Calculated properties

Formula & Space group & Case & Method & Remark & Result \\
\hline
AlCo$_3$Ti$_3$ & Cmcm & - & r²SCAN & - & calculated VBM–CBM gap 0.00 eV \\
Ni$_5$MgB$_2$ & Immm & - & r²SCAN & - & Ni-3d N(E$_F$) per eV per Ni atom 0.51; B-2p N(E$_F$) per eV per B atom 0.19 \\
InCuPdMg & F$\bar{4}$3m & - & r²SCAN & metallic, and in good metals electrons carry most of the heat & ratio of bulk modulus to shear modulus 2.93; longitudinal sound velocity 4.46 km/s; transverse speed of sound 2.16 km/s; average sound velocity 2.43 km/s; Debye characteristic temperature 286 K; κ$_{min}$ 0.76 W/mK \\
AuCo$_2$Ti$_6$C$_6$ & Cmme & - & r²SCAN & - & atomic volume 10.9 Å^3/atom \\
AuGe$_2$Se$_2$ & C2/m & - & r2SCAN+rVV10 & - & ΔE$_f$ -0.13 eV/atom \\
ErAgTe2 & P-421m & - & r2SCAN+rVV10 & - & average partial charge on silver by Bader partitioning 0.12 e; average partial charge on erbium by Bader partitioning 1.79 e; average partial charge on tellurium by Bader partitioning -0.95 e \\
AlPd$_2$Y & P6$_3$/mmc & Si$_\text{Al}$ center, sublattice concentration 1/8 & SOGGA & - & energy of substitution -0.12 eV \\
Chinese blue (CuBaSi$_4$O$_{10}$) & - & - & r²SCAN & - & energy separation to the next valence band of the same spin 0.00 eV; depth of the opposite-spin valence-band top below the VBM 0.69 eV \\
Hf2Co3Ir & R-3m & - & r²SCAN & - & average Bader volume of Hf 13.5 Å³; average Bader volume of Co 13.0 Å³; average Bader volume of Ir 21.6 Å³ \\
AlMn & Pm$\bar{3}$m & Re$_\text{Mn}$ center, sublattice concentration 1/16 & PBEsol+DMFT & - & largest long-lived d-shell local moment in the paramagnetic state 2.610 μB; max. d-shell μ$_{inst}$ 2.991 μB \\
WFe3Ir4 & C2/m & - & r²SCAN & - & n(W 5d) per atom summed over filled states 4.9; E$_F$-referenced center of mass of the occupied W 5d partial DOS -3.70 eV; n(Fe 3d) per atom summed over filled states 6.5; E$_F$-referenced center of mass of the occupied Fe 3d partial DOS -3.44 eV; n(Ir 5d) per atom summed over filled states 8.0; E$_F$-referenced center of mass of the occupied Ir 5d partial DOS -3.50 eV \\
wurtzite-stannite MgCu$_2$SiS$_4$ & - & - & r2SCANh, of the electrons alone, at long wavelengths & - & Δn 0.068; refractive index 2.361 \\